## Cd4OS3 [I-42m]
DFT (r2SCAN) results
smallest commensurate supercell area on GaN(0001) with strain ≤ 2%: 176 Å²
epitaxial strain on GaN(0001) (best simple match): 12.0 %